First-principles data

According to r2SCAN with HSE06 band edges, MoO3 [Pna21] has a n type limit below conduction band of -0.51 eV.